DFT results

Q: What does PBEsol give for alpha-Sn in Fd-3m?
A: The unit cell volume is 279.3 Å³, the number of atoms in the cell is 8 and the volume per atom is 34.92 Å³.

Task: estimate the PET-OMat-S (machine-learned potential) result for CaLaAl8 in Cmmm.
Answer: volume of the unit cell (20 atoms) 425.7 Å³

Q: What does r2SCAN give for HfMn2Si2 in I4/mmm?
A: The conventional cell volume (10 atoms) is 142.0 Å³.

Q: What does GFN1-xTB (tight binding) give for SiSn in P-3m1?
A: The cell volume V is 105.4 Å³, the number of formula units Z is 2 and the volume per atom is 26.36 Å³.